Computed values

crystal, space group, method, result, observed
AgTa₃O₈, No. 15, r2SCAN meta-GGA, density 8.65 g/cm³; energy above competing phases 12 meV/atom, -
Zr₂AlSi, No. 38, r2SCAN meta-GGA, density 5.25 g/cm³; energy above competing phases 25 meV/atom; cohesive energy 5.69 eV/atom; states at Fermi level 0.48 per eV per atom, -
Ce2Mg3Al7C8, P3m1, r2SCAN meta-GGA, density 4.18 g/cm³; energy above competing phases 55 meV/atom; cohesive energy 5.17 eV/atom; states at Fermi level 0.21 per eV per atom, -
CrTiO₃, No. 9, r²SCAN+U, density 4.78 g/cm³, -
Na₂CuFe₃O₈, No. 12, r2SCAN meta-GGA, density 4.21 g/cm³; cohesive energy 4.48 eV/atom; states at Fermi level 0.12 per eV per atom, -
Ca₂Fe₂O₅, No. 11, r²SCAN+U, density 4.10 g/cm³; energy above competing phases 84 meV/atom, "Ca2Fe2O5 (Pnma): density 4.026 g/cm³ (X-ray density, X-ray diffraction)"
Na₂LiCrF₆, No. 14, r²SCAN+U, density 3.33 g/cm³, -
Si₄B₂O₁₁, No. 5, r²SCAN+rVV10, density 2.29 g/cm³; cohesive energy 6.56 eV/atom, -
NiAs-type ScTe, No. 194, r2SCAN meta-GGA, density 5.58 g/cm³; cohesive energy 4.49 eV/atom; states at Fermi level 0.69 per eV per atom, "density 5.65 g/cm³ (hexagonal, 298 K)"
PdUO4, I4/mmm, r²SCAN+rVV10, density 8.61 g/cm³; energy above competing phases 139 meV/atom; cohesive energy 5.87 eV/atom, -
KLiZn₂As₂, No. 164, r2SCAN meta-GGA, density 4.30 g/cm³; energy above competing phases 36 meV/atom; cohesive energy 2.43 eV/atom, -
Ta₂O₃F₄, No. 83, r2SCAN meta-GGA, density 5.34 g/cm³; cohesive energy 6.42 eV/atom, -
Rb3TaTe4, P-421c, DFT (PBE), density 4.33 g/cm³; energy above competing phases -62 meV/atom; cohesive energy 3.31 eV/atom, -
RbKO, No. 129, r2SCAN meta-GGA, density 3.51 g/cm³; cohesive energy 2.57 eV/atom, -
Pt₂Al, No. 189, r2SCAN meta-GGA, density 15.33 g/cm³; energy above competing phases 128 meV/atom; cohesive energy 5.76 eV/atom; states at Fermi level 0.41 per eV per atom, -
PbTaSe2, P-6m2, r2SCAN meta-GGA, density 9.68 g/cm³; energy above competing phases 73 meV/atom; cohesive energy 4.65 eV/atom; states at Fermi level 0.38 per eV per atom, -
TiV₂Ni₄Pt₃, No. 12, r2SCAN meta-GGA, density 12.47 g/cm³; cohesive energy 5.45 eV/atom; states at Fermi level 0.63 per eV per atom, -
PtP2O7, P21/c, r2SCAN meta-GGA, density 5.02 g/cm³; energy above competing phases -101 meV/atom; cohesive energy 5.00 eV/atom, PtP2O7 (phase not stated): density 4.85 g/cm³
NaGaS₂, No. 140, r²SCAN+rVV10, density 3.31 g/cm³; cohesive energy 3.68 eV/atom, -
MgFe₃O₂(PO₄)₂, No. 11, r²SCAN+U, density 3.88 g/cm³; energy above competing phases 10 meV/atom, -
Li₅CrS₃, No. 129, r2SCAN meta-GGA, density 2.18 g/cm³; energy above competing phases 81 meV/atom; cohesive energy 3.53 eV/atom, -
ZrVGe₂, No. 123, DFT (PBEsol), density 6.732 g/cm³; mean distance to the nearest neighbour 2.598 Å; lattice constant a 3.694 Å; lattice constant c 5.195 Å; mean distance from the Ge site to its 6 nearest neighbours 2.607 Å, -
Li₅Zn₂Al₅H₄, No. 166, r²SCAN+rVV10, density 2.69 g/cm³; energy above competing phases 46 meV/atom; cohesive energy 2.70 eV/atom; states at Fermi level 0.17 per eV per atom, -
GaHfSe₃, No. 156, r²SCAN+rVV10, density 6.41 g/cm³; energy above competing phases 2 meV/atom; cohesive energy 4.76 eV/atom, -